1. SnSi53 in F-43m: HSE06 unit cell volume 4396 Å³, number of atoms in the cell 216
2. inverse Heusler Fe2CoSi in F-43m: PBEsol unit cell volume (16 atoms) 169.3 Å³, volume per atom 10.58 Å³
3. LaB2 in Fmmm: PBEsol unit cell volume (Z = 4) 217.8 Å³
4. Zr2CSi in No. 26: PBEsol unit cell volume (Z = 2) 114.6 Å³
5. ZnGaAlSe3Te in No. 1: PET-OMAD-S (machine-learned potential) unit cell volume (7 atoms) 175.9 Å³
6. Ag-Au-Sn compound AgAu2Sn in No. 25: MACE-MPA-0 (machine-learned potential) unit cell volume (Z = 2) 157.1 Å³, volume per atom 19.64 Å³
7. cesium bismuth oxide CsBiO2 in No. 15: r2SCAN+rVV10 unit cell volume (16 atoms) 374.7 Å³
8. calcium platinum silver germanide Ca2Pt4AgGe3 in No. 115: r2SCAN unit cell volume 190.3 Å³, number of atoms in the cell 10
9. vacancy-ordered double perovskite cesium zirconium iodide: r2SCAN unit cell volume 1652 Å³, number of formula units Z 4
10. SrFeCoSi2 in I-4m2: MS-B86bl unit cell volume (Z = 2) 168.4 Å³
11. indium gallium antimonide InGa2Sb3 in No. 44: PET-OMat-S (machine-learned potential) unit cell volume (Z = 2) 384.8 Å³
12. ScAgS2 in P3m1: SevenNet-0 (machine-learned potential) unit cell volume 84.36 Å³, number of formula units Z 1
13. Rb2Li2ZrTe4 in C222: PBEsol unit cell volume (18 atoms) 622.6 Å³
14. TiO2 in P3221: PBEsol unit cell volume (9 atoms) 177.5 Å³
15. titanium molybdenum fluoride TiMoF8 in No. 147: r2SCAN+U+rVV10 unit cell volume (60 atoms) 888.0 Å³
16. RbPH in No. 1: SevenNet-0 (machine-learned potential) (remark: doubtful: it relaxed to a cell whose proportions differ from the given one's by over 8%) unit cell volume (6 atoms) 180.7 Å³
17. iron platinum antimonide FePtSb4 in No. 14: r2SCAN unit cell volume 267.7 Å³, number of atoms in the cell 12, volume per atom 22.31 Å³
18. Sc-Co compound Sc2Co in No. 140: r2SCAN0 unit cell volume 245.8 Å³, number of formula units Z 4
19. Cd5PoS4 in No. 119: r2SCAN+rVV10 unit cell volume 544.6 Å³, number of atoms in the cell 20, volume per atom 27.23 Å³
20. In2Ga5As7 in R3m: HSEsol unit cell volume (hexagonal axes, Z = 3) 999.2 Å³
21. CsKH6PbO6 in No. 146: SevenNet-0 (machine-learned potential) unit cell volume (hexagonal axes) 566.4 Å³, number of atoms in the cell 45
22. NbVF6 in P312: r2SCAN+U unit cell volume (Z = 1) 106.2 Å³
23. cubic aluminium phosphide: r2SCAN unit cell volume (Z = 4) 164.5 Å³, volume per atom 20.56 Å³
24. ordered ScTe0.5Se0.5 in No. 166: SCAN unit cell volume (hexagonal axes) 273.9 Å³, number of atoms in the cell 12, volume per atom 22.82 Å³